DFT results

DFT-PBEsol run on tetragonal ScAg5Si (space group #123) finished: computed bandgap energy = 0.00 eV
DFT-r2SCAN run on tetragonal YAu4Al8Si (space group #139) finished: shortest Au–Si distance = 2.42 angstrom, shortest Au–Al distance = 2.57 angstrom, shortest Y–Si distance = 3.22 angstrom